[r2SCAN] Sc2InSi (space group Amm2): energy above hull (E_hull) = 131 meV per atom, cohesive energy per atom = 4.36 eV atom⁻¹, density of states at the Fermi energy = 0.66 per eV per atom, bare linear specific-heat coefficient γb = 6.24 mJ/(mol K²), mass density = 4.56 g/cm³
[r2SCAN] Sc2NiGe (space group P21/m): energy above hull (E_hull) = 32 meV per atom, cohesive energy per atom = 4.89 eV atom⁻¹, density of states at the Fermi energy = 0.17 per eV per atom, bare linear specific-heat coefficient γb = 1.60 mJ/(mol K²), mass density = 5.15 g/cm³
[PET-OMAD-S (machine-learned potential)] Zr2AlB6 (space group R-3m): mean coefficient of linear thermal expansion at room temperature = 5.250 ppm/°C, thermodynamic Grüneisen parameter γth at room temperature = 1.171, isobaric heat capacity Cp at room temperature = 147.15 J/(mol K), S(298.15 K) = 116.55 J/(mol K)
[r2SCAN] Cu2MgSe2 (space group R-3m): phonon entropy Sph(50 K) = 26.5 J/(mol K), phonon entropy Sph(100 K) = 74.0 J/(mol K), phonon entropy Sph(200 K) = 145.0 J/(mol K), phonon entropy Sph(298 K) = 191.5 J/(mol K), phonon entropy Sph(600 K) = 276.5 J/(mol K), phonon entropy Sph(1000 K) = 339.5 J/(mol K)
[r2SCAN] Hf2NiAu3 (space group P4mm): energy above hull (E_hull) = 0.0 meV per atom, cohesive energy per atom = 5.19 eV atom⁻¹, density of states at the Fermi energy = 0.22 per eV per atom, bare linear specific-heat coefficient γb = 3.18 mJ/(mol K²), mass density = 16.13 g/cm³, formation energy with SOC = -0.619 eV atom⁻¹
[r2SCAN, quasi-harmonic to first order, at constant pressure, with the electrons' part, if any] Nd3Te4 (space group I-43d): r2SCAN isobaric heat capacity at room temperature = 184.8 J/(mol K)
[r2SCAN] double perovskite Sr2CuTeO6: CV at 50 K = 38 J/(mol K), CV at 100 K = 96 J/(mol K), CV at 200 K = 166 J/(mol K), CV at 298 K = 200 J/(mol K), CV at 600 K = 234 J/(mol K), CV at 1000 K = 244 J/(mol K)
[r2SCAN] Ni2InS3 (space group Pc): energy above hull (E_hull) = 68 meV per atom, cohesive energy per atom = 3.94 eV atom⁻¹, density of states at the Fermi energy = 0.19 per eV per atom, bare linear specific-heat coefficient γb = 2.70 mJ/(mol K²), mass density = 4.73 g/cm³
[PBEsol+DMFT] LaRu (space group Pm-3m): electronic heat capacity coefficient = 3.874 mJ/(mol K²)
[r2SCAN] RhAu3Zn4 (space group P4/mmm): energy above hull (E_hull) = 23 meV per atom, cohesive energy per atom = 3.00 eV atom⁻¹, density of states at the Fermi energy = 0.24 per eV per atom, bare linear specific-heat coefficient γb = 4.48 mJ/(mol K²), mass density = 13.22 g/cm³, formation energy with SOC = -0.301 eV atom⁻¹
[PBEsol+DMFT] TiFeIrZn (space group F-43m): electronic heat capacity coefficient = 26.392 mJ/(mol K²)
[r2SCAN] SrPd(SeO3)2 (space group C2/c): phonon entropy Sph(50 K) = 28 J/(mol K), phonon entropy Sph(100 K) = 79 J/(mol K), phonon entropy Sph(200 K) = 169 J/(mol K), phonon entropy Sph(298 K) = 240 J/(mol K), phonon entropy Sph(600 K) = 390 J/(mol K), phonon entropy Sph(1000 K) = 511 J/(mol K)
[r2SCAN] HfPo (space group P63/mmc): energy above hull (E_hull) = 362 meV per atom, cohesive energy per atom = 4.44 eV atom⁻¹, density of states at the Fermi energy = 0.28 per eV per atom, bare linear specific-heat coefficient γb = 1.30 mJ/(mol K²), mass density = 12.68 g/cm³, formation energy with SOC = -0.056 eV atom⁻¹
[r2SCAN+rVV10, harmonic] CaSc2Te4 (space group C2/m): ratio of upper to lower edge energy of the lowest-energy phonon gap with the r2SCAN meta-GGA (taken as 1 if gapless) = 1.15, phonon zero-point energy computed with the r2SCAN functional = 24.6 meV per atom, lattice vibrational entropy (r2SCAN, T = 298 K) = 276.5 J/(mol K)
[PET-MAD, harmonic, at constant volume, on a structure that the potential relaxed and DFT didn't] Ni2NbSi (space group P63/mmc): harmonic heat capacity at 298 K by a learned potential = 90.4 J/(mol K)
[r2SCAN, harmonic, at constant volume] ScPt5Si (space group P4/mmm): harmonic heat capacity CV at 298 K (r2SCAN) = 163.8 J/(mol K)